{"formula": "In₂GeSe", "sg": "I4̄2d, #122", "xc": "r2SCAN+rVV10", "average linear thermal expansion coefficient at 300 K [ppm/°C]": 6.8, "mean coefficient of linear thermal expansion from 300 to 1000 K [ppm/°C]": 7.2, "fully quasi-harmonic thermal expansion coefficient at 300 K [ppm/°C]": 7.1, "Grüneisen parameter γ at 300 K": 0.75, "thermal pressure coefficient γV at 300 K [MPa/K]": 1.0, "zero-point volume expansion [% of volume]": 0.33}